Computed values

Calculations on orthorhombic TaVMo₂ (Cmmm) with PET-OMat-S (machine-learned potential) yield a polycrystalline shear modulus in the Voigt-Reuss-Hill approximation of 67.60 GPa, a VRH-averaged elastic modulus E of 184.0 GPa, a Poisson's ratio (Hill) of 0.361, a longitudinal sound velocity vl (polycrystalline) of 5.276 km/s, a speed of sound (shear waves, polycrystal) of 2.462 km/s and a Debye temperature from elastic constants of 329.1 K. With r2SCAN, we obtain for Ti2CS (P63/mmc) an incompressibility of 189 GPa. In the lab, it shows a bulk modulus of 140 GPa (hexagonal MAX phase, polycrystal, 298 K, sound velocities).